MnFeGa (No. 62), (001) facet
functional: r²SCAN
surface energy: 1.7 J/m2

ZnGaPbBi$_{3}$ (No. 44), (013) facet
functional: r2SCAN+rVV10
surface energy: 0.5 J/m2

PrPS$_{4}$ (No. 142), (101) facet, 3 S termination above 2 S
functional: r²SCAN
surface energy: 0.3 J/m2

CuAlTeS (No. 9), (20$\bar{1}$) facet
functional: r²SCAN
surface energy: 0.5 J/m2